- chalcopyrite CdSnAs$_{2}$, Ag incorporated on the Cd sublattice, 1 in every 8 substituted: GGA-PBEsol (remark: doubtful) net spin magnetic moment per cell 0.417 μ_B, largest on-site spin moment 0.041 μ_B
- Ca$_{2}$Ir$_{4}$GaGe$_{3}$ (#115): r²SCAN elastic stiffness C11 203 GPa, elastic stiffness C12 107 GPa, elastic stiffness C13 125 GPa, elastic stiffness C33 208 GPa, elastic stiffness C44 43.0 GPa, elastic stiffness C66 63.0 GPa
- CoReF$_{6}$ (#148): r2SCAN+U nearest-neighbour bond length d(Re–F) 1.96 Å, nearest-neighbour bond length d(Co–F) 2.03 Å
- MgFeGe2 (Cmcm): r²SCAN calculated bandgap energy 0.00 eV
- Cs$_{2}$CdSi (#63): GGA-PBEsol ρ$_{calc}$ 4.357 g/cc, average nearest-neighbor distance ⟨d$_{NN}$⟩ 3.195 Å, lattice parameter along the a axis 11.43 Å, cell length b 8.229 Å, c 6.588 Å, Cd-site bond length averaged over the 2 nearest neighbours 2.536 Å
- Mg$_{3}$Mn$_{2}$HgSe$_{6}$ (#156): MACE-MPA-0 (machine-learned potential) (remark: not the ground state) Hill shear modulus 14.35 GPa, polycrystalline Young's modulus (Hill) 38.87 GPa, elastic tensor component C$_{11}$ 66.04 GPa, elastic tensor component C$_{12}$ 38.35 GPa, elastic tensor component C$_{13}$ 31.07 GPa, elastic tensor component C$_{33}$ 66.32 GPa
- MnV(PO4)2 (P21/m): HSE calculated lowest direct bandgap 1.49 eV
- Rb$_{2}$TlNi$_{3}$F$_{12}$ (#166): r2SCAN+U E$_{form}$ -2.35 eV per atom
- Zr$_{2}$Ir$_{3}$Al$_{9}$ (#63): r²SCAN E$_{form}$ -0.90 eV per atom
- RbCl$_{2}$ (#139): HSE calculated minimum direct energy gap 3.540 eV
- LiNi$_{3}$Si (#63): r²SCAN number of electrons in occupied 3d states per Ni atom 8.9, band center ε_3d − E$_{F}$ of occupied Ni states -2.14 eV, number of electrons in occupied 3p states per Si atom 3.3, band center ε_3p − E$_{F}$ of occupied Si states -4.59 eV
- CuInTiS$_{3}$ (#11): r²SCAN bulk elastic modulus 38 GPa
- BaMg3(CO3)4 (R32), N on O's site, site 9e at 0.59 0 0.5, in the growth that favours it most: r2SCAN with HSE06 band edges defect formation energy at mid-gap 2.02 eV
- NbTa$_{5}$Mo$_{6}$ (#71), pressurized to 6 GPa: PET-MAD-S 1.6 (machine-learned potential) cell volume per atom 16.2 Å³/atom
- K$_{2}$Cu$_{2}$GeS$_{4}$ (#13), hole-type charge carriers: r2SCAN + spin-orbit coupling 300 K Seebeck coefficient when doped to 1e+18 carriers per cubic centimeter 737 uV/K, 300 K Seebeck coefficient when doped to 1e+19 carriers per cubic centimeter 539 uV/K, 300 K Seebeck coefficient when doped to 1e+20 carriers per cubic centimeter 342 uV/K, 300 K Seebeck coefficient when doped to 1e+21 carriers per cubic centimeter 153 uV/K
- orthorhombic AlGaN$_{2}$(010) [wurtzite (10-10)]/tetragonal SnO$_{2}$(110): r2SCAN+rVV10 with HSE06 band edges VBO (film − the substrate) 1.26 eV, CBO (film − the substrate) 2.79 eV
- Ca$_{2}$Al$_{3}$Ge (#166): r²SCAN optical reflectivity R at 450 nm 54 %, optical reflectivity R at 550 nm 59 %, optical reflectivity R at 633 nm 63 %, optical reflectivity R at 650 nm 65 %
- crystalline Ta3TiN4 on amorphous ZrO2: r2SCAN with HSE06 band edges (remark: a learned potential made the glass; doubtful) hole injection barrier 3.383 eV
- Ca$_{5}$Rh (#12): r²SCAN nearest-neighbour bond length d(Ca–Rh) 2.87 Å, shortest Ca–Ca bond length 3.36 Å
- Mg$_{5}$Pd$_{3}$ (#189): r²SCAN bare intraband plasma frequency ħω_p 6.28 eV, smallest eigenvalue of the unscreened plasma frequency tensor 5.54 eV, lowest-energy plasmon 7.49 eV, localised surface plasmon Q factor (−ε$_{1}$/ε$_{2}$) for 633 nm light 0.78, solar absorptance α$_{s}$ (opaque) 30 %, visible light transmittance of a 10 nm film 34 %
- Hg3AsS4Cl (P63mc), on the r2SCAN structure: G0W0@HSE06 calculated lowest direct bandgap 3.30 eV
- La$_{2}$N$_{2}$Te (#15): r2SCAN shifted to the HSE06 gap long-wavelength limit of the optical refractive index n$_{∞}$ 2.97, high-frequency dielectric constant 8.79, refractive index at a wavelength of 589 nm 3.40, long-wavelength birefringence 0.127, optical anisotropy Δn (589 nm) 0.318, E$_{onset}$ (direct absorption, α = 1/μm) 1.59 eV
- P63/mmc Hf(10-10) on I222 Ag2BaSnS4(001), fit 2: r2SCAN+rVV10 with HSE06 band edges (remark: this method failed a lab check: a barrier's change between two metals on one substrate) electron injection barrier 0.682 eV, hole injection barrier 0.639 eV
- film of rhombohedral CuAlO$_{2}$(01-12) on trigonal SrZn$_{2}$P$_{2}$(0001): r2SCAN+rVV10 interface separation energy 0.64 J m-2, shortest interatomic distance across the interface 2.13 Å, dipole potential step across the interface -0.51 eV